Q: What does r2SCAN+rVV10 give for rhombohedral ZnPdF₆ (0001) on a hexagonal WSe₂ (0001) substrate?
A: The interfacial work of separation is 0.482 J/m², the minimum distance across the interface d_min is 2.92 Å and the interfacial dipole energy is 2.99 eV.

Q: What does r2SCAN+rVV10 give for face-centered cubic Pt (111) on a CuAu-I-type MnPt (101) substrate?
A: The interfacial work of separation is 4.31 J/m², the minimum distance across the interface d_min is 2.70 Å and the ΔΦ (Pt relative to MnPt) is 0.873 eV.

Task: estimate the r2SCAN+rVV10 result for P6/mmm HfB2(10-11) on F-43m AlAs(110) (remark: this method failed a lab check: work of separation).
Answer: interfacial work of separation 1.84 J/m²

Task: estimate the r2SCAN+rVV10 result for P63/mmc ScAl3C3(0001) on P63/mmc WSe2(0001).
Answer: interfacial work of separation 1.01 J/m² and minimum distance across the interface d_min 2.90 Å

Q: What does r2SCAN+rVV10 give for the Cr (110)–FeSi-structured CoSi (001) interface (remark: this method failed its lab check)?
A: The interfacial work of separation is 3.78 J/m², the work of adhesion Wad (at most 2γ_metal) is 3.78 J/m² and the contact angle is 78 °.

Task: estimate the r2SCAN+rVV10 result for R-3m NiCl2(0001) on R-3c InF3(01-12).
Answer: interfacial work of separation 0.244 J/m², minimum distance across the interface d_min 3.05 Å and interfacial dipole energy -0.159 eV

Task: estimate the r2SCAN+rVV10 result for hexagonal WN (0001) on a tetragonal CuGaS₂ (110) substrate (remark: this method failed a lab check: work of separation).
Answer: interfacial work of separation 2.85 J/m²

Task: estimate the r2SCAN+rVV10 result for cubic CoSi₂ (110) on a cubic K₂Se (111) substrate (remark: this method failed a lab check: work of separation).
Answer: interfacial work of separation 0.36 J/m²

Q: What does r2SCAN+rVV10 give for Fe2P-type Pd₂Si (112̄1) on a face-centered cubic Ag (111) substrate?
A: The interfacial work of separation is 2.39 J/m², the minimum distance across the interface d_min is 2.49 Å and the ΔΦ (Pd₂Si relative to Ag) is 0.55 eV.

Task: estimate the r2SCAN+rVV10 result for cubic GaSb (110) on a cubic CdSe (110) substrate.
Answer: interfacial work of separation 1.11 J/m², closest atomic contact across the interface 2.48 Å and dipole at the interface -0.20 eV

Q: What does r2SCAN+rVV10 give for monoclinic As₂Se₃ (010) on a cubic PbSe (110) substrate?
A: The interfacial work of separation is 0.383 J/m², the minimum distance across the interface d_min is 3.41 Å and the interfacial dipole energy is -0.178 eV.

Q: What does r2SCAN+rVV10 give for trigonal Ti₆O (101̄0) on a wolframite-type ZnWO₄ (010) substrate (remark: this method failed a lab check: work of separation)?
A: The interfacial work of separation is 3.21 J/m².

Task: estimate the r2SCAN+rVV10 result for Fm-3m Pd(100) on Fm-3m Co(100).
Answer: interfacial work of separation 4.30 J/m², minimum distance across the interface d_min 2.46 Å and ΔΦ (Pd relative to Co) 0.68 eV

Q: What does r2SCAN+rVV10 give for pyrite-type PdAs₂ (110) on a t-HfO₂ (100) substrate (remark: this method failed a lab check: work of separation)?
A: The interfacial work of separation is 0.784 J/m².

Q: What does r2SCAN+rVV10 give for B2 SmRh (100) on a NaCl-type KH (100) substrate (remark: this method failed a lab check: work of separation)?
A: The interfacial work of separation is 1.29 J/m².

Task: estimate the r2SCAN+rVV10 result for cubic CsH (110) on a cubic ZnAl₂O₄ (110) substrate.
Answer: interfacial work of separation 1.04 J/m², minimum distance across the interface d_min 1.57 Å and interfacial dipole energy -1.91 eV

Task: estimate the r2SCAN+rVV10 result for β-Ta₂N (101̄0) on an orthorhombic GdScO₃ (110) substrate (remark: this method failed a lab check: work of separation).
Answer: interfacial work of separation 2.64 J/m²

Q: What does r2SCAN+rVV10 give for the Ag (111)–delafossite-structured CuAlO₂ (011̄2) interface (remark: this method failed a lab check: a work of adhesion's change between two substrates)?
A: The interfacial work of separation is 0.87 J/m², the work of adhesion Wad (at most 2γ_metal) is 0.87 J/m² and the contact angle is 107 °.

Task: estimate the r2SCAN+rVV10 result for 4H-CdBr₂ (0001) [4H polytype] on a cubic KCl (110) substrate.
Answer: interfacial work of separation 0.16 J/m², minimum distance across the interface d_min 3.37 Å and interfacial dipole energy -0.08 eV

Q: What does r2SCAN+rVV10 give for cubic CoO (100) on a hexagonal AgCoO₂ (101̄0) substrate?
A: The interfacial work of separation is 1.22 J/m², the minimum distance across the interface d_min is 2.07 Å and the interfacial dipole energy is -0.78 eV.

Task: estimate the r2SCAN+rVV10 result for hexagonal La (0001) on a cubic ScAl₃ (111) substrate.
Answer: interfacial work of separation 2.07 J/m², minimum distance across the interface d_min 3.01 Å and ΔΦ (La relative to ScAl₃) -1.03 eV

Q: What does r2SCAN+rVV10 give for Ia-3 La2O3(110) on Fd-3m Ge(110)?
A: The interfacial work of separation is 1.40 J/m², the minimum distance across the interface d_min is 1.85 Å and the interfacial dipole energy is -2.38 eV.

Q: What does r2SCAN+rVV10 give for B1 MgO (100) on a trigonal CaMg₂As₂ (101̄1) substrate?
A: The interfacial work of separation is 0.534 J/m², the minimum distance across the interface d_min is 2.10 Å and the interfacial dipole energy is -0.902 eV.

Q: What does r2SCAN+rVV10 give for CsCl-type ErMg (110) on a chalcopyrite-type ZnSnSb₂ (110) substrate (remark: this method failed a lab check: work of separation)?
A: The interfacial work of separation is 1.87 J/m².